First-principles data

When TaHf<sub>3</sub>CN<sub>3</sub> (Pm-3m, cubic) is calculated with HSE12s, the density of electronic states g(E) within roughly 0.2 eV on either side of the Fermi level is 0.263 states/eV per atom.

We ran OFR2 on InV<sub>2</sub>N (P6<sub>3</sub>/mmc, hexagonal) (lattice parameters set to Ti<sub>2</sub>InN values) and found that its density of electronic states g(E) within roughly 0.2 eV on either side of the Fermi level is 0.896 states/eV per atom.

When Al<sub>3</sub>Pt<sub>5</sub> (Cmmm, orthorhombic) is calculated with optB86b-vdW, the density of electronic states g(E) within roughly 0.2 eV on either side of the Fermi level is 0.307 states/eV per atom.

When Co<sub>2</sub>InAsP (Fmm2, orthorhombic) is calculated with r2SCAN meta-GGA, the density of electronic states g(E) within roughly 0.2 eV on either side of the Fermi level is 0.622 states/eV per atom.

When Ga<sub>2</sub>Fe<sub>2</sub>RhIrHf<sub>2</sub> (P-4m2, tetragonal) is calculated with DFT-LDA, the density of electronic states g(E) within roughly 0.2 eV on either side of the Fermi level is 0.160 states/eV per atom.

When CaZnGa3 (I-4m2) is calculated with r²SCAN+SOC, the density of electronic states g(E) within roughly 0.2 eV on either side of the Fermi level is 0.193 states/eV per atom.

We ran v2-sregTM on AuTa<sub>4</sub> (Fmmm, orthorhombic) and found that its density of electronic states g(E) within roughly 0.2 eV on either side of the Fermi level is 0.939 states/eV per atom.

We ran DFT (PBEsol) on Ni<sub>5</sub>IrTaTi (Pmm2, orthorhombic) ((010) plane strained biaxially by -1.5%) (remark: doubtful: the average over energy may be far from the value at the Fermi level itself, and can even change the other way) and found that its density of electronic states g(E) within roughly 0.2 eV on either side of the Fermi level is 0.350 states/eV per atom.

We ran AM05+SOC on Cu<sub>3</sub>Nb (Pm-3m, cubic) and found that its density of electronic states g(E) within roughly 0.2 eV on either side of the Fermi level is 1.732 states/eV per atom.

When InAl<sub>2</sub>Rh<sub>3</sub> (P4/mmm, tetragonal) is calculated with r2SCAN meta-GGA, the density of electronic states g(E) within roughly 0.2 eV on either side of the Fermi level is 0.281 states/eV per atom, the directionally averaged bare plasma frequency is 5.034 eV, the bare in-plane plasma frequency ω<sub>p</sub>,ab is 4.850 eV, the bare c-axis plasma frequency ω<sub>p</sub>,c is 5.384 eV, the direction-averaged ρλ is 15.38 10⁻¹⁶ Ω m² and the basal-plane ρλ is 18.09 10⁻¹⁶ Ω m².

We ran rMS-RPBEl on ThCr2Si2-type Co<sub>2</sub>NpSi<sub>2</sub> (remark: not the ground state) and found that its density of electronic states g(E) within roughly 0.2 eV on either side of the Fermi level is 1.325 states/eV per atom, its degree of spin polarisation around E<sub>F</sub> is 68.12 % and its maximum site-projected spin moment is 3.309 Bohr magnetons.

We ran HISS+SOC on LuRu3B (Pm-3m) and found that its density of electronic states g(E) within roughly 0.2 eV on either side of the Fermi level is 0.571 states/eV per atom.